Computed values

According to DFT (r2SCAN), Rb<sub>2</sub>BeSiO<sub>4</sub> (F-43m, no. 216) has a conventional cell volume of 430.4 Å³ and a number of atoms in the cell of 32.
According to r2SCAN+rVV10, CsBaSb (Pnma, no. 62) has a conventional cell volume of 567.7 Å³ and a number of atoms in the cell of 12.
According to r2SCAN+rVV10, TlMgSbTe<sub>3</sub> (P2<sub>1</sub>/m, no. 11) has a conventional cell volume (12 atoms) of 406.1 Å³.
At the DFT (PBEsol) level, Hf<sub>2</sub>ZrSiO<sub>8</sub> (I-4m2, no. 119) shows a conventional cell volume (Z = 2) of 286.1 Å³ and a volume per atom of 11.92 Å³.
At the r2SCAN+rVV10 level, AgGa<sub>5</sub>Se<sub>8</sub> (I-4, no. 82) shows a conventional cell volume of 1366 Å³ and a number of atoms in the cell of 56.
At the DFT (r2SCAN) level, Ta8C7 (P-3m1) shows a conventional cell volume of 174.9 Å³, a number of formula units Z of 1 and a volume per atom of 11.66 Å³.
At the DFT (r2SCAN) level, Ti<sub>3</sub>Nb<sub>2</sub>In (P4/mmm, no. 123) shows a conventional cell volume (Z = 1) of 109.8 Å³ and a volume per atom of 18.30 Å³.
At the HSE06+D3(BJ) level, Ga<sub>2</sub>SeS (P3m1, no. 156) shows a conventional cell volume of 177.3 Å³ and a number of atoms in the cell of 8.